Calculated properties

## Ca3Pt in Cmcm
DFT (r2SCAN) results
average C_abs/V of a small sphere in water (λ = 700–1350 nm): 6.6 μm² per μm³
average C_abs/V of a small sphere in water (λ = 400–700 nm): 47.4 μm² per μm³

## TiTa₂S₆ in P-31m, trigonal
DFT (r2SCAN) results
average C_abs/V of a small sphere in water (λ = 700–1350 nm): 8.2 μm² per μm³
average C_abs/V of a small sphere in water (λ = 400–700 nm): 21.7 μm² per μm³